Task: estimate the r2SCAN result for Mg$_{2}$ZnHgSi$_{4}$As$_{8}$ in Pm.
Answer: cell volume 374.0 Å³ and number of formula units Z 1

Task: estimate the r2SCAN result for LaCo$_{6}$Si$_{4}$ in P$\bar{6}$m2.
Answer: unit cell volume 138.9 Å³ and number of formula units Z 1

Task: estimate the r2SCAN result for Ba$_{3}$Sr$_{2}$Mg in Cmmm.
Answer: unit cell volume (Z = 4) 1315 Å³

Q: What does r2SCAN+rVV10 give for Rb$_{2}$Ag$_{2}$SrI$_{6}$ in C2/m?
A: The volume of the conventional unit cell is 958.1 Å³, the number of formula units Z is 2 and the volume per atom is 43.55 Å³.

Task: estimate the r2SCAN+D3(BJ) result for KCl2 in C2/m.
Answer: cell volume (12 atoms) 372.6 Å³

Task: estimate the HSE06 result for Y$_{2}$FeZnC in P4/mmm.
Answer: unit cell volume 88.59 Å³, number of atoms in the cell 5 and volume per atom 17.72 Å³

Task: estimate the HSE06 result for ScHfN$_{2}$ in P6$_{3}$/mmc.
Answer: cell volume V (8 atoms) 92.01 Å³ and volume per atom 11.50 Å³

Q: What does SevenNet-l3i5 (machine-learned potential) give for CaAg$_{2}$CuF$_{8}$ in I$\bar{4}$?
A: The unit cell volume is 325.1 Å³, the number of atoms in the cell is 24 and the volume per atom is 13.55 Å³.

Q: What does rVV10 give for AlSnTe$_{3}$ in P$\bar{3}$1m?
A: The unit cell volume (10 atoms) is 332.7 Å³.

Q: What does r2SCAN give for CoGe in P6/mmm?
A: The cell volume V is 80.76 Å³ and the number of atoms in the cell is 6.

Task: estimate the PBE result for NaWO3 in Pm-3m.
Answer: volume of the conventional unit cell (Z = 1) 60.20 Å³ and volume per atom 12.04 Å³

Q: What does LDA give for tetragonal TlS in I4/mcm?
A: The volume of the unit cell is 391.4 Å³, the number of atoms in the cell is 16 and the volume per atom is 24.46 Å³.